Computed values

Compound	Space group	Functional	Result
KH5P2O8	P21/c	DFT (r2SCAN)	rms displacement of P along the a axis at 298 K 0.137 Å; RMS atomic displacement (P, b axis, 298 K) 0.156 Å; P c-axis RMS displacement at 298 K 0.135 Å; rms displacement of O along the a axis at 298 K 0.174 Å; RMS atomic displacement (O, b axis, 298 K) 0.194 Å; O c-axis RMS displacement at 298 K 0.166 Å
NiSrC	P4/nmm	r2SCAN+rVV10	compression modulus 62 GPa